First-principles data

At the r2SCAN+rVV10, against HSE06's band edges level, a hydrogen interstitial (H_i) in AgCuIn2Se2Te2 (space group C2, No. 5) shows an ionisation energy of the defect's deepest level with respect to the closer band edge of 0.08 eV, a donor transition level below the conduction band minimum of 0.08 eV, an EA − EV of 0.70 eV and a H⁺ interstitial formation energy at the valence band edge of 1.12 eV.
According to r2SCAN+rVV10, K2Hg3Sn2S8 (space group Aea2) has an electron effective mass m* of 0.37 mₑ.